Formula; Symmetry; Functional; Electrons per atom (filled shells, Y 4d); Electrons per atom (filled shells, Sb 5s); Band centre from the Fermi level (filled shells, Sb 5s) [eV]; Electrons per atom (filled shells, Sb 5p); Band centre from the Fermi level (filled shells, Sb 5p) [eV]; Electrons per atom (filled shells, Te 5s)
monoclinic Y6Sb5Te; C2/m, monoclinic; r²SCAN+rVV10; 2.0; 1.5; -9.61; 3.9; -2.73; 1.6